At the PET-OMAD-S (machine-learned potential) level, α-Ti [P63/mmc] shows a volume of the unit cell of 33.42 Å³ and a number of atoms in the cell of 2.